First-principles data

crystal, space group, theory, remark, result, observed
cubic Co₂₁Os₂B₆, "Fm3̄m, No. 225", r2SCAN, the magnetic order is undecided, maximum magnetic moment on an individual atom 2.05 Bohr magnetons; magnetic polarization J 1.19 T; absolute spin polarisation at the Fermi level 33 %, -
cubic FeCuAl₂, "Fm3̄m, No. 225", r2SCAN, -, maximum magnetic moment on an individual atom 1.85 Bohr magnetons; magnetic polarization J 0.00 T; absolute spin polarisation at the Fermi level 0.0 %; energetic preference for ferromagnetism over the lowest-lying alternative ordering -48 meV per magnetic atom, -
trigonal Mg₇Mn₂O₉, "P3̄1m, No. 162", r2SCAN+U, -, maximum magnetic moment on an individual atom 4.23 Bohr magnetons; magnetic polarization J 0.00 T; energetic preference for ferromagnetism over the lowest-lying alternative ordering -39 meV per magnetic atom, -
cubic Pa₄Ge₃, "I4̄3d, No. 220", r2SCAN, -, maximum magnetic moment on an individual atom 0.68 Bohr magnetons; magnetic polarization J 0.27 T; absolute spin polarisation at the Fermi level 45 %; energetic preference for ferromagnetism over the lowest-lying alternative ordering 12.9 meV per magnetic atom, -
monoclinic CsFeF₃, "C2/c, No. 15", r2SCAN, the magnetic order is undecided, maximum magnetic moment on an individual atom 3.42 Bohr magnetons; magnetic polarization J 0.52 T; energetic preference for ferromagnetism over the lowest-lying alternative ordering 0.0 meV per magnetic atom, "CsFeF3 (6H, P63/mmc): saturation moment per atom 0.28 μB"
triclinic AlMoCl₆, "P1̄, No. 2", r2SCAN+rVV10, -, maximum magnetic moment on an individual atom 1.65 Bohr magnetons; magnetic polarization J 0.00 T; energetic preference for ferromagnetism over the lowest-lying alternative ordering -210.6 meV per magnetic atom, -
trigonal TiSBr, "P3m1, No. 156", r2SCAN+rVV10, the magnetic order is undecided, maximum magnetic moment on an individual atom 0.74 Bohr magnetons; magnetic polarization J 0.18 T; absolute spin polarisation at the Fermi level 100 %; energetic preference for ferromagnetism over the lowest-lying alternative ordering 3.3 meV per magnetic atom, -
rhombohedral YCrCl₆, "R3, No. 146", r2SCAN+rVV10, -, maximum magnetic moment on an individual atom 2.70 Bohr magnetons; magnetic polarization J 0.17 T; energetic preference for ferromagnetism over the lowest-lying alternative ordering 0.0 meV per magnetic atom, -